DFT results

With r²SCAN+U, we obtain for titanium monoxide (TiO) [P1, no. 1] a hole mass (at 13° from [110]) of 2.0 m_e, a hole mass (at 19° from the normal to the ab plane) of 4.9 m_e and a hole mass (at 21° from [1−10]) of 9.7 m_e.

Calculations on Na3Cr3VO8 [C2] with r²SCAN+U yield a hole mass (along b) of 5.5 m_e and a hole mass (along [10−1]) of 35 m_e.

With r²SCAN, we obtain for Na<sub>6</sub>UMo<sub>4</sub>O<sub>18</sub> [P-1, no. 2] a hole mass (at 15° from [1−10]) of 18 m_e and a hole mass (at 13° from [101]) of 28 m_e.

With r²SCAN+rVV10, we obtain for TlAlOS [Pca2<sub>1</sub>, no. 29] a hole mass (along c) of 0.52 m_e, a hole mass (along a) of 0.88 m_e and a hole mass (along b) of 17 m_e.